Calculated properties

Formula & Symmetry & Method & Result \\
\hline
ScAg$_2$ & I4/mmm & r2SCAN0 & unit-cell volume 111.1 Å³; number of formula units Z 2 \\
Sr$_2$Cr$_2$N$_5$ & C2/c & r²SCAN & unit cell volume (Z = 4) 517.3 Å³ \\